{"formula": "CAs2O5", "sg": "P1", "xc": "r²SCAN+rVV10 and r²SCAN", "largest shear thickness coupling k2 [%]": 24.5, "largest clamped film e31f [C/m²]": 0.43, "largest harvesting figure [GPa]": 2.4}
{"formula": "Sr4Bi2O", "sg": "I4mm", "xc": "r²SCAN+rVV10 and r²SCAN", "largest shear thickness coupling k2 [%]": 18.4, "largest clamped film e31f [C/m²]": 1.26, "largest harvesting figure [GPa]": 4.4}
{"formula": "Ag2CdSiTe2Se2", "sg": "C2", "xc": "r²SCAN+rVV10 and r²SCAN", "largest shear thickness coupling k2 [%]": 2.7, "largest clamped film e31f [C/m²]": 0.26, "largest harvesting figure [GPa]": 0.7}
{"formula": "ZnScGaO4", "sg": "R3m", "xc": "DFT (r2SCAN)", "largest shear thickness coupling k2 [%]": 1.6, "largest clamped film e31f [C/m²]": 0.47, "largest harvesting figure [GPa]": 1.8}
{"formula": "Ba3Ga2Ge4O14", "sg": "P321", "xc": "DFT (r2SCAN)", "largest shear thickness coupling k2 [%]": 3.2, "largest clamped film e31f [C/m²]": 0.55, "largest harvesting figure [GPa]": 3.3}
{"formula": "BiCrSnO6", "sg": "P42nm", "xc": "r²SCAN+U and HSE06", "largest shear thickness coupling k2 [%]": 0.0, "largest clamped film e31f [C/m²]": 0.09, "largest harvesting figure [GPa]": 0.09}
{"formula": "NiMnTi2O6", "sg": "R3", "xc": "r²SCAN+U and HSE06", "largest shear thickness coupling k2 [%]": 0.5, "largest clamped film e31f [C/m²]": 0.38, "largest harvesting figure [GPa]": 0.74}
{"formula": "CaCrTi(PO4)3", "sg": "R3c", "xc": "r²SCAN+U and HSE06", "largest shear thickness coupling k2 [%]": 0.1, "largest clamped film e31f [C/m²]": 0.14, "largest harvesting figure [GPa]": 0.23}